Simulation summary

Ibam Ba2ZnSb2(010) on Ia-3 Sc2O3(100); r2SCAN+rVV10; work of separation 1.18 J/m²; shortest interatomic distance across the interface 2.38 angstrom
monoclinic Te2O5 (001) on a trigonal La2O3 (0001) substrate; r2SCAN+rVV10; work of separation 0.890 J/m²; shortest interatomic distance across the interface 1.95 angstrom; interface dipole barrier 0.869 eV